{"formula": "PtFe", "sg": "R-3m", "xc": "PBEsol+DMFT", "largest lasting moment of a d shell in the paramagnet [μB]": 2.547, "largest instantaneous moment of a d shell [μB]": 2.781}
{"formula": "Rb4OSe", "sg": "P4/mmm", "xc": "r2SCAN+D4", "remark": "without LO-TO splitting", "highest zone-center phonon frequency [cm-1]": 200}
{"formula": "Cu2O", "sg": "Pn-3m", "case": "Cd on Cu's site, in the growth that favours it most", "xc": "r2SCAN with HSE06 band edges", "formation energy with Fermi level in mid gap [eV]": 1.43}
{"formula": "AlPtMnTi", "sg": "F-43m", "xc": "MACE-MPA-0 (machine-learned potential)", "remark": "without LO-TO splitting", "highest zone-center phonon frequency [cm-1]": 295}